Computed values

tetragonal PbSiO$_4$ in P$\bar{4}$2$_1$m, on the lattice of SnSiO4 by DFT (r2SCAN) → mean nearest-neighbour distance 1.803 Å, average nearest-neighbor distance at the 6-coordinate Pb site 2.079 Å
Sc2CF2 in R-3m, sheet, 1 layer by HSE06+D3 → mean nearest-neighbour distance 2.213 Å, thickness t measured between outermost atomic centres 4.790 Å, lattice parameter a 3.262 Å
monoclinic AcSr$_2$NaTe$_2$Se$_2$ in P2/m, +3% uniaxial strain along [010], other dimensions held by DFT (r2SCAN) → mean nearest-neighbour distance 3.215 Å, minimum distance from Se to its nearest neighbors 3.196 Å, largest Se–ligand distance in the first coordination shell 3.380 Å
tetragonal InAg$_2$BS$_4$ in I$\bar{4}$, on the lattice of Ag2GaBS4 by DFT (r2SCAN) → mean nearest-neighbour distance 2.122 Å, average nearest-neighbor distance at the 4-coordinate In site 2.431 Å
cubic GaPdZrLi in P$\bar{4}$3m, on the lattice of LiZrPdAl by DFT (r2SCAN) → mean nearest-neighbour distance 2.720 Å, average nearest-neighbor distance at the 8-coordinate Ga site 2.756 Å
hexagonal ZnAu in P$\bar{6}$m2, on the lattice of AuAl by DFT (r2SCAN) → mean nearest-neighbour distance 2.658 Å, average nearest-neighbor distance at the 8-coordinate Zn site 2.694 Å
TiSn3S7Se in R3m, +2% uniaxial strain along [0001], other dimensions held by hybrid DFT (HSE06) → mean nearest-neighbour distance 2.517 Å, minimum distance from Sn to its nearest neighbors 2.562 Å, largest Sn–ligand distance in the first coordination shell 2.669 Å
orthorhombic In$_3$AsS$_2$ (1 0 0) in Immm, 7.9 Å film by DFT (r2SCAN) → mean nearest-neighbour distance 2.644 Å, extent of the slab's atomic coordinates along the surface normal 7.913 Å, shortest interatomic distance 2.516 Å